r2SCAN+U run on CrNbF6 (P-1) finished: volume of the unit cell (Z = 1) = 115.6 Å³, volume per atom = 14.45 Å³
DFT-PBEsol run on LaC3O6H3 (No. 160) finished: volume of the unit cell (hexagonal axes, 39 atoms) = 408.4 Å³